Zr3RhN [Cmcm] / r2SCAN / mean Bader basin volume (Zr) 15.0 Å³ / mean Bader basin volume (Rh) 26.6 Å³ / mean Bader basin volume (N) 12.7 Å³
CaTiIr2Ge [I-4m2] / r2SCAN / mean Bader basin volume (Ca) 13.0 Å³ / mean Bader basin volume (Ti) 10.3 Å³ / mean Bader basin volume (Ir) 26.3 Å³ / mean Bader basin volume (Ge) 16.4 Å³
LiTl3F6 [Fm-3m] / r2SCAN / mean Bader basin volume (Li) 3.1 Å³ / mean Bader basin volume (Tl) 22.0 Å³ / mean Bader basin volume (F) 14.0 Å³
AlNb$_{2}$Zr [P4/mmm] / r2SCAN / mean Bader basin volume (Zr) 15.8 Å³ / mean Bader basin volume (Nb) 20.0 Å³ / mean Bader basin volume (Al) 18.7 Å³
Fe$_{5}$Zr$_{3}$P$_{4}$ [Pm] / r2SCAN / mean Bader basin volume (Zr) 12.9 Å³ / mean Bader basin volume (Fe) 11.6 Å³ / mean Bader basin volume (P) 16.9 Å³
Ta6VOs [I4/mmm] / r2SCAN / mean Bader basin volume (Ta) 16.8 Å³ / mean Bader basin volume (V) 11.9 Å³ / mean Bader basin volume (Os) 22.6 Å³
BiAu [P6$_{3}$/mmc] / r2SCAN+rVV10 / mean Bader basin volume (Au) 23.5 Å³ / mean Bader basin volume (Bi) 26.9 Å³
K4NaPu3O12 [C2/m] / r2SCAN+U / mean Bader basin volume (K) 18.7 Å³ / mean Bader basin volume (Na) 8.6 Å³ / mean Bader basin volume (Pu) 13.5 Å³ / mean Bader basin volume (O) 15.6 Å³
Sr6PtAg2 [P21/c] / r2SCAN / mean Bader basin volume (Sr) 30.6 Å³ / mean Bader basin volume (Pt) 48.1 Å³ / mean Bader basin volume (Ag) 59.8 Å³
NiRu3Al4 [Pmmm] / r2SCAN / mean Bader basin volume (Ni) 15.8 Å³ / mean Bader basin volume (Ru) 22.4 Å³ / mean Bader basin volume (Al) 5.1 Å³
Pt$_{3}$MnTe$_{8}$ [R$\bar{3}$m] / r2SCAN+rVV10 / mean Bader basin volume (Mn) 12.6 Å³ / mean Bader basin volume (Pt) 20.3 Å³ / mean Bader basin volume (Te) 31.7 Å³
PtRh$_{3}$Mn [P2$_{1}$/m] / r2SCAN / mean Bader basin volume (Mn) 10.0 Å³ / mean Bader basin volume (Rh) 14.4 Å³ / mean Bader basin volume (Pt) 17.0 Å³
In$_{12}$ScSr$_{3}$ [P4/mmm] / r2SCAN / mean Bader basin volume (Sr) 19.1 Å³ / mean Bader basin volume (Sc) 14.0 Å³ / mean Bader basin volume (In) 29.6 Å³
Au$_{3}$PdBa$_{8}$ [R$\bar{3}$m] / r2SCAN+rVV10 / mean Bader basin volume (Ba) 46.1 Å³ / mean Bader basin volume (Pd) 43.7 Å³ / mean Bader basin volume (Au) 48.3 Å³
MnAgF₆ [P1̄, triclinic] / r2SCAN+U / mean Bader basin volume (Ag) 15.0 Å³ / mean Bader basin volume (Mn) 6.2 Å³ / mean Bader basin volume (F) 13.4 Å³
Cu$_{2}$Pd$_{5}$Ti$_{5}$ [C2/m] / r2SCAN / mean Bader basin volume (Ti) 11.2 Å³ / mean Bader basin volume (Pd) 19.0 Å³ / mean Bader basin volume (Cu) 13.8 Å³
Ga$_{5}$Pt$_{2}$ [C2/c] / r2SCAN / mean Bader basin volume (Pt) 22.2 Å³ / mean Bader basin volume (Ga) 15.2 Å³
Hf$_{2}$ScB$_{6}$ [P6/mmm] / r2SCAN / mean Bader basin volume (Sc) 9.0 Å³ / mean Bader basin volume (Hf) 11.7 Å³ / mean Bader basin volume (B) 9.5 Å³
Al$_{3}$PdTi$_{12}$ [P4/mmm] / r2SCAN / mean Bader basin volume (Ti) 14.3 Å³ / mean Bader basin volume (Pd) 26.0 Å³ / mean Bader basin volume (Al) 22.2 Å³
SrTl$_{3}$Rb$_{3}$Br$_{8}$ [R$\bar{3}$m] / r2SCAN+rVV10 / mean Bader basin volume (Rb) 29.1 Å³ / mean Bader basin volume (Tl) 33.7 Å³ / mean Bader basin volume (Sr) 19.4 Å³ / mean Bader basin volume (Br) 43.5 Å³
Sr$_{5}$V$_{3}$O$_{14}$ [P6$_{3}$/m] / r2SCAN / mean Bader basin volume (Sr) 16.8 Å³ / mean Bader basin volume (V) 7.5 Å³ / mean Bader basin volume (O) 15.6 Å³
CaYPt2Ga4 [Amm2] / r2SCAN / mean Bader basin volume (Ca) 12.9 Å³ / mean Bader basin volume (Y) 15.4 Å³ / mean Bader basin volume (Pt) 25.3 Å³ / mean Bader basin volume (Ga) 17.4 Å³
NaK$_{2}$I$_{3}$ [Immm] / r2SCAN+rVV10 / mean Bader basin volume (K) 22.3 Å³ / mean Bader basin volume (Na) 11.0 Å³ / mean Bader basin volume (I) 60.6 Å³
TiS [Pnma] / r2SCAN / mean Bader basin volume (Ti) 10.1 Å³ / mean Bader basin volume (S) 20.2 Å³